DFT results

gallium(II) sulfide (F-43m); PBE+D3(BJ); volume of the unit cell: 197.9 Å³; number of atoms in the cell: 8